Simulation summary

When Ge₃S₂Se₂Te₂ (#156) is calculated with r2SCAN+rVV10, the formation energy from the elements is -0.1 eV per atom. When Sc₂ZnAl₅ (#55) is calculated with r2SCAN meta-GGA, the formation energy from the elements is -0.5 eV per atom. When VMoB₃ (#63) is calculated with r2SCAN meta-GGA, the formation energy from the elements is -0.7 eV per atom. When Ag₂CuSbS₄ (#121) is calculated with PBEsol+D3(BJ) (remark: doubtful: it includes the strain energy of another functional's geometry), the formation energy from the elements is -0.1 eV per atom. We ran r2SCAN meta-GGA on HfZr₂ (#191) and found that its formation energy from the elements is 0.0 eV per atom. When Co₂GaAl (#225) is calculated with r2SCAN meta-GGA, the formation energy from the elements is -0.4 eV per atom. Measurements on SiS2 (Ibam) find a formation enthalpy of -250.6 kJ/mol (298 K). When SiS2 (P21/c) (no spin) is calculated with r2SCAN+rVV10, the formation energy from the elements is -0.8 eV per atom. When C₁₁H₁₀Cl₂N₂O₄ (#2) is calculated with r2SCAN+rVV10, the formation energy from the elements is -0.3 eV per atom.